Simulation summary

HSE06 with spin–orbit coupling predicts that LaAs2 in P21/c has an intrinsic conductivity per relaxation time σ/τ at 300 K along the least conductive axis of 0.00042 ×10¹⁸ per Ω m s, an intrinsic conductivity per relaxation time σ/τ at 600 K along the least conductive axis of 0.054 ×10¹⁸ per Ω m s and an intrinsic conductivity per relaxation time σ/τ at 900 K along the least conductive axis of 0.38 ×10¹⁸ per Ω m s.

PET-OMat-S (machine-learned potential) predicts that Pd8InSn2 in Immm (remark: without LO-TO splitting) has a highest-frequency Γ mode without LO–TO splitting of 193 1/cm.

r2SCAN with spin–orbit coupling predicts that Ba<sub>5</sub>Hf<sub>4</sub>S<sub>13</sub> (barium hafnium sulfide) in I4/mmm, no. 139 (remark: The undoped crystal's own electrons and holes change the coefficient by 10 μV/K or more up to 10¹⁹ per cm³ at 900 K, and the second set's often at heavier doping and lower temperature too. Those values hang on the gap, and on giving electrons and holes the same relaxation time. r2SCAN usually makes a gap too narrow. HSE06 gives these bands a gap of 1.37 eV) has a thermopower S (undoped, T = 600 K) of -562 uV/K and a thermopower S (undoped, T = 900 K) of -374 uV/K.

r2SCAN+rVV10 gives In2SbP in I-42d (at 600 K) a lattice heat conductivity of 5.8 W m⁻¹ K⁻¹, a κ<sub>lat</sub> without phonon-isotope scattering of 5.8 W m⁻¹ K⁻¹, a phonon thermal conductivity κ<sub>ph</sub> in grains of size 100 nm of 2.6 W m⁻¹ K⁻¹, a lattice thermal diffusivity α<sub>L</sub> of 4.2 mm²/s, a C<sub>V</sub> of 1.37 MJ/(m³ K) and an anharmonic linewidth/frequency (heat-capacity-weighted, %) of 1.8.

r2SCAN+rVV10 gives a (111)-oriented surface of NdBiBr (neodymium bismuth bromide) in P4/nmm, no. 129 a surface energy γ of 0.4 J/m^2.

vdW-DF3-opt2 predicts that TiNb<sub>3</sub> intermetallic in P4/nmm, no. 129 has a DOS near E<sub>F</sub> (about ±0.2 eV) of 1.728 states/eV per atom.

DFT (PBEsol) predicts that a neutral Ga vacancy (site 3 of 3) in Ga5N2As3 in C2 (30-atom cell, from the pure elements) has an E<sub>f</sub> of 3.3 eV.

HSE06 hybrid DFT predicts that a Cu monovacancy (V<sub>Cu</sub>) in Cu<sub>2</sub>CdSnTeSe<sub>3</sub> in Cm, no. 8 has an ε(0/-1) − E<sub>v</sub> of 0.04 eV and an E<sub>c</sub> − ε(0/-1) of 0.56 eV.